compound  space group  theory  p-type doping limit above G0W0's valence-band top [eV]  n-type doping limit below G0W0's conduction-band bottom [eV]
Ge1 O4 Ti1  Cmmm  r2SCAN for the defects, against the other code's G0W0 band edges  1.14  -0.59